AlNbRu2 (P4/mmm) was studied in r²SCAN, where its unit cell volume equals 58.78 Å³ and its number of atoms in the cell equals 4.

BaSi (Cmcm) was studied in SevenNet-0 (machine-learned potential), where its unit cell volume (8 atoms) equals 254.0 Å³.